Simulation summary

crystal; space group; system; functional; remark; formation energy [eV]
rhombohedral AlIn₆P₆Sb; R3m, no. 160; neutral V(P) center (site 1 of 6), 42-site supercell, all Δμ = 0 relative to the elemental phases; PBEsol; doubtful: it relaxed to a cell whose proportions differ from the given one's by over 8%; 2.2
Si2GeSn; I212121; neutral Sn vacancy, 32-atom cell, from the pure elements; optB88-vdW; doubtful: it includes the strain energy of another functional's geometry; 2.3
hexagonal PtNbGe; P6̄m2, no. 187; neutral Ge(Nb) center, 36-site supercell, all Δμ = 0 relative to the elemental phases; rev-vdW-DF2; doubtful: it includes the strain energy of another functional's geometry; 1.5
monoclinic Al₉Ag₂Ca₃; C2/m, no. 12; neutral Caᵢ center, 28-site supercell, all Δμ = 0 relative to the elemental phases; HSE06; doubtful: it includes the strain energy of another functional's geometry; 2.3
Mg3Y3IrAgCu; P3; neutral C interstitial, 27-atom cell, from the pure elements; MACE-MPA-0 (machine-learned potential); -; 0.9
monoclinic AlGa₂InS₆; C2/c, no. 15; neutral In(Al) center, 40-site supercell, all Δμ = 0 relative to the elemental phases; PBEsol; -; 1.3
trigonal In₃Pd₂; P3̄m1, no. 164; neutral V(Pd) center, Pd-rich; r2SCAN; -; 1.5
tetragonal Ni₅Rh₂Ir; I4/mmm, no. 139; neutral Rh(Ir) center, 32-site supercell, all Δμ = 0 relative to the elemental phases; SevenNet-l3i5 (machine-learned potential); -; -0.1
monoclinic Pd₂Sc₃Ge₄; C2/m, no. 12; neutral V(Sc) center (13-fold site), 27-site supercell, all Δμ = 0 relative to the elemental phases; PET-MAD-S 1.6 (machine-learned potential); -; 3.0
triclinic WNb₆C₂N₅; P1, no. 1; neutral N(C) center (next to 6 Nb), 28-site supercell, all Δμ = 0 relative to the elemental phases; r2SCAN; -; -2.1
211 MAX phase AlV₂C; -; neutral Vac(Al) center, Al-rich; r2SCAN; -; 3.0
monoclinic AgAu₂Te₄; C2/c, no. 15; neutral Nᵢ center, 28-site supercell, all Δμ = 0 relative to the elemental phases; r²SCAN+D4; doubtful: it includes the strain energy of another functional's geometry; 2.1